Simulation summary

Bi<sub>5</sub>SiS<sub>5</sub> in C2/m | PBEsol | unit-cell volume 570.6 Å³ | number of formula units Z 2 | volume per atom 25.94 Å³